r2SCAN gives Y3S4 [C2/m] a ΔE_f of -2.4 eV atom⁻¹.
PET-OMat-S (machine-learned potential) gives Ir2Pt3Cu2 [R3m] a ΔE_f of 0.0 eV atom⁻¹.
r2SCAN+U predicts that Sr8Ni4O15 [Pmmm] has a ΔE_f of -2.2 eV atom⁻¹.
PBEsol predicts that intermetallic YScZn₆ [No. 123] has a ΔE_f of -0.3 eV atom⁻¹.
r2SCAN gives lanthanum mercury germanide (LaHgGe) [No. 12] a ΔE_f of -0.7 eV atom⁻¹.
r2SCAN+D4 gives Si₂Te₃ [No. 162] a ΔE_f of 0.0 eV atom⁻¹. When Si2Te3 (P-31c) is measured, the formation enthalpy is -18.6 kcal/mol (298 K).
r2SCAN gives intermetallic Au₂CuAl₃ [No. 164] a ΔE_f of -0.2 eV atom⁻¹.
HSE06+D3(BJ) predicts that CaClI [C2/m] (remark: doubtful: it includes the strain energy of another functional's geometry) has a ΔE_f of -2.4 eV atom⁻¹.